Computed values

## Ta$_{7}$TlTe$_{2}$ [#123]
r2SCAN+rVV10 results
volume of the conventional unit cell: 212.8 Å³
number of formula units Z: 1

## CaPdO$_{3}$ [#194]
r2SCAN-L results
volume of the conventional unit cell: 127.1 Å³
number of atoms in the cell: 10
volume per atom: 12.71 Å³

## PbCaZr$_{2}$O$_{6}$ [#121]
LDA results
volume of the conventional unit cell (20 atoms): 262.6 Å³
volume per atom: 13.13 Å³

## ZnCdW$_{2}$Se$_{8}$ [#3]
PBEsol results
volume of the conventional unit cell: 261.1 Å³
number of formula units Z: 1

## KAlV$_{3}$O$_{8}$ [#8]
PBE+U results
volume of the conventional unit cell (Z = 2): 290.4 Å³
volume per atom: 11.17 Å³

## RbBi$_{2}$F$_{7}$ [#35]
r2SCAN results
volume of the conventional unit cell (20 atoms): 360.8 Å³

## Mg3ZnS4 [I-42m]
HSEsol results
volume of the conventional unit cell: 345.4 Å³
number of formula units Z: 2

## NaMo2O4 [P-1]
r2SCAN+U results
volume of the conventional unit cell (Z = 2): 189.6 Å³

## AlW$_{3}$ [#166]
PBE results
volume of the conventional unit cell (hexagonal axes, Z = 9): 569.5 Å³

## Au$_{2}$Ga$_{2}$S$_{3}$Se [#5]
PET-OMAD-S (machine-learned potential) results
volume of the conventional unit cell (16 atoms): 341.1 Å³

## FeCo$_{5}$Zn$_{2}$ [#139]
r2SCAN results
volume of the conventional unit cell (Z = 2): 184.5 Å³

## defect chalcopyrite HgAl2Se4 [I-4]
HSE06+D3 results
volume of the conventional unit cell: 343.8 Å³
number of atoms in the cell: 14